DFT results

SG4 predicts that tetragonal Ba₅Bi₂OSe [P4/mmm] has a unit-cell volume (Z = 1) of 329.5 Å³. r2SCAN meta-GGA predicts that monoclinic K₂AlGaSe₄ [C2] has a conventional cell volume of 483.7 Å³ and a number of formula units Z of 2. BEEF-vdW gives monoclinic PbZn₃TeSe₃ [Pm] a conventional cell volume of 230.2 Å³ and a number of atoms in the cell of 8. r²SCAN+rVV10 predicts that triclinic PdGaF₇ [P1̄] has a cell volume V (Z = 4) of 414.7 Å³ and a volume per atom of 11.52 Å³. DFT-LDA gives trigonal TiReS₃Se [P3m1] (remark: doubtful) a unit cell volume of 104.2 Å³ and a number of formula units Z of 1. DFT (PBEsol) gives CrRhAu [P4/nmm] (remark: not the ground state; doubtful) a volume of the conventional unit cell (Z = 2) of 83.93 Å³. DFT (PBEsol) gives orthorhombic ThMoB₄ [Cmmm] a unit-cell volume of 266.8 Å³ and a number of atoms in the cell of 24. r2SCAN meta-GGA predicts that Ba2TiO4 [Pnma] has a cell volume V (28 atoms) of 565.6 Å³. HSE06 hybrid DFT gives tetragonal LaAg₄Al₂ [I4/mmm] a unit-cell volume (Z = 2) of 273.7 Å³. r2SCAN meta-GGA predicts that Ti2CBi [P63/mmc] has a unit cell volume of 127.2 Å³ and a number of atoms in the cell of 8. r2SCAN meta-GGA gives trigonal BaWCu₂ [P3̄m1] a cell volume (80 atoms) of 1924 Å³ and a volume per atom of 24.05 Å³. r2SCAN meta-GGA predicts that orthorhombic BaZnGa₂ [Cmcm] has a volume of the unit cell (16 atoms) of 386.4 Å³. r²SCAN0 gives pyrochlore Y2Hf2O7 [Fd-3m] a unit cell volume (88 atoms) of 1131 Å³. r2SCAN meta-GGA gives orthorhombic BaPdZn₃ [Cmcm] a cell volume of 420.8 Å³ and a number of formula units Z of 4. r2SCAN meta-GGA gives trigonal SrMgCu₂Si₂ [P3̄m1] a conventional cell volume (6 atoms) of 109.5 Å³ and a volume per atom of 18.25 Å³. DFT (PBEsol) gives cubic PbAs [Fm3̄m] a cell volume (Z = 4) of 205.0 Å³. DFT (PBE) gives tetragonal RuNiAl₂ [P4/mmm] a volume of the unit cell of 51.60 Å³ and a number of atoms in the cell of 4. r2SCAN meta-GGA gives orthorhombic MnGe₂ [Pmmm] a cell volume (Z = 1) of 49.50 Å³. SCAN+rVV10 predicts that monoclinic ordered Mo₀.₅W₀.₅S₃ [C2/m] has a volume of the conventional unit cell (16 atoms) of 302.6 Å³. DFT-LDA predicts that Ag5CuSb2 [Pmm2] has a cell volume V of 140.4 Å³, a number of atoms in the cell of 8 and a volume per atom of 17.55 Å³. DFT (PBEsol) predicts that ilmenite sodium bismuthate(V) has a unit cell volume (hexagonal axes, 30 atoms) of 436.5 Å³. r2SCAN meta-GGA gives tetragonal Rh₂MoAl [P4/mmm] a cell volume of 55.36 Å³, a number of atoms in the cell of 4 and a volume per atom of 13.84 Å³. DFT (PBEsol) predicts that tetragonal W₂Ni₄Al₃Ge₃ [I4/mmm] has a cell volume of 312.6 Å³ and a number of formula units Z of 2. r2SCAN meta-GGA predicts that orthorhombic La₅Sn₁₁ [Immm] has a volume of the conventional unit cell (32 atoms) of 945.6 Å³. DFT (PBEsol) predicts that WMoRu2 [Cmmm] has a conventional cell volume (8 atoms) of 115.6 Å³ and a volume per atom of 14.45 Å³. DFT (PBEsol) gives monoclinic GaYAlN₃ [C2/m] a cell volume of 256.9 Å³ and a number of formula units Z of 4. r2SCAN meta-GGA gives trigonal LaAg₈In₃ [P3m1] a unit cell volume of 247.8 Å³, a number of formula units Z of 1 and a volume per atom of 20.65 Å³. GFN1-xTB (tight binding) gives B2NP [P3m1] a volume of the unit cell of 35.87 Å³, a number of formula units Z of 1 and a volume per atom of 8.969 Å³. HSE06+D3 predicts that tetragonal ZnGa₂GeN₄ [I4̄2m] has a unit cell volume of 177.6 Å³, a number of atoms in the cell of 16 and a volume per atom of 11.10 Å³. r2SCAN meta-GGA gives rhombohedral TiPt₆Sn [R3̄m] a volume of the conventional unit cell (hexagonal axes) of 754.1 Å³ and a number of atoms in the cell of 48. r2SCAN meta-GGA predicts that orthorhombic Sr₂Fe₃O₃S₂ [Pbam] has a unit-cell volume of 297.6 Å³ and a number of atoms in the cell of 20. HSE06 hybrid DFT predicts that CoGa [P213] (remark: doubtful) has a unit-cell volume of 108.0 Å³ and a number of formula units Z of 4.